CaUTaO6 [P-31c] by r²SCAN+U => effective hole mass along the crystallographic c axis 40 m0
NiTiAsO6 [P-31c] by r²SCAN+U => effective mass of holes in the a–b plane 1.7 m0, effective hole mass along the crystallographic c axis 0.62 m0
Li₂UV₂S₆ [C2/m] by r2SCAN => hole eff. mass (b direction) 1.4 m0, mh* (14° from a) 6.8 m0, mh at 14° to the (001) plane normal 13 m0
Nb₂FePtSn₂ [I4̄2d] by r2SCAN => effective mass of holes in the a–b plane 0.99 m0, effective hole mass along the crystallographic c axis 33 m0